Simulation summary

According to r2SCAN+U, TiNb3O6 (space group R-3) has a maximum polar-mode LO frequency ωLO of 752 cm-1.